Calculated properties

## Na2MnCl6 (space group R-3)
r²SCAN+U+rVV10 results
avg. Bader charge (Na): 0.89 e
avg. Bader charge (Mn): 1.66 e
avg. Bader charge (Cl): -0.57 e

## Cs2CaNiCl6 (space group R-3m)
r²SCAN+U+rVV10 results
avg. Bader charge (Cs): 0.88 e
avg. Bader charge (Ca): 1.57 e
avg. Bader charge (Ni): 1.19 e
avg. Bader charge (Cl): -0.75 e

## Gd2RhAl3 (space group No. 194)
r2SCAN results
avg. Bader charge (Gd): 1.24 e
avg. Bader charge (Rh): -2.96 e
avg. Bader charge (Al): 0.16 e

## ScTiRuRh (space group P4mm)
r2SCAN results
avg. Bader charge (Sc): 1.53 e
avg. Bader charge (Ti): 1.47 e
avg. Bader charge (Ru): -1.53 e
avg. Bader charge (Rh): -1.47 e

## Cs3LaPu2S6 (space group No. 12)
r²SCAN+rVV10 results
avg. Bader charge (Cs): 0.78 e
avg. Bader charge (La): 1.92 e
avg. Bader charge (Pu): 1.84 e
avg. Bader charge (S): -1.32 e

## Ca4AuBiO (space group No. 107)
r²SCAN+rVV10 results
avg. Bader charge (Ca): 1.39 e
avg. Bader charge (Au): -2.00 e
avg. Bader charge (Bi): -2.04 e
avg. Bader charge (O): -1.54 e

## C10H22Cl2CuN2O8S2 (space group No. 2)
r²SCAN+rVV10 results
avg. Bader charge (N): -1.08 e
avg. Bader charge (H): 0.10 e
avg. Bader charge (Cu): 0.92 e
avg. Bader charge (C): 0.09 e
avg. Bader charge (O): -1.06 e
avg. Bader charge (S): 0.01 e

## YZrPb (space group P4/nmm)
r2SCAN results
avg. Bader charge (Y): 1.57 e
avg. Bader charge (Zr): 0.46 e
avg. Bader charge (Pb): -2.04 e

## Cu2MnSnSeS3 (space group No. 8)
r2SCAN results
avg. Bader charge (Cu): 0.51 e
avg. Bader charge (Mn): 1.18 e
avg. Bader charge (Sn): 1.44 e
avg. Bader charge (Se): -0.79 e
avg. Bader charge (S): -0.95 e

## BaLaSb2Se6 (space group No. 14)
r²SCAN+rVV10 results
avg. Bader charge (Ba): 1.46 e
avg. Bader charge (La): 1.85 e
avg. Bader charge (Sb): 1.00 e
avg. Bader charge (Se): -0.88 e

## Rb3TlF6 (space group I4/mmm)
r2SCAN results
avg. Bader charge (Rb): 0.92 e
avg. Bader charge (Tl): 1.90 e
avg. Bader charge (F): -0.78 e

## CeCr2Al20 (space group Fd-3m)
r2SCAN results
avg. Bader charge (Ce): 1.05 e
avg. Bader charge (Cr): -1.54 e
avg. Bader charge (Al): 0.10 e

## CHN5O3 (space group No. 9)
r²SCAN+rVV10 results
avg. Bader charge (C): 1.48 e
avg. Bader charge (H): 0.65 e
avg. Bader charge (N): -0.11 e
avg. Bader charge (O): -0.52 e

## Na2Ba3PaS6 (space group No. 12)
r²SCAN+rVV10 results
avg. Bader charge (Na): 0.87 e
avg. Bader charge (Ba): 1.44 e
avg. Bader charge (Pa): 2.26 e
avg. Bader charge (S): -1.39 e

## YSc2Pt9 (space group No. 123)
r2SCAN results
avg. Bader charge (Y): 1.79 e
avg. Bader charge (Sc): 1.72 e
avg. Bader charge (Pt): -0.58 e

## Ag(C8H6ON4S)(PF6) (space group No. 8)
r²SCAN+rVV10 results
avg. Bader charge (S): 1.38 e
avg. Bader charge (F): -0.83 e